Calculated properties

compound & symmetry & method & result \\
\hline
MgCd$_2$SSe$_2$ & P$\bar{3}$m1, No. 164 & DFT-LDA & conventional cell volume 120.4 Å³; number of formula units Z 1; volume per atom 20.06 Å³ \\
Ba3Ni3As4 & Imm2 & r2SCAN meta-GGA & volume of the unit cell 473.6 Å³; number of formula units Z 2 \\